DFT (PBEsol) gives the HfSi (010) surface in Cmcm an electron work function of 4.5 eV. r2SCAN meta-GGA predicts that HfTi5N4 in C2/m has an EFG V_zz (Hf) of -11.1 ×10²¹ V/m², a Hf-site field-gradient asymmetry parameter of 0.24, an unsigned quadrupole coupling constant (QCC) of Hf of 906 MHz and a highest Hf NQR frequency of 193 MHz.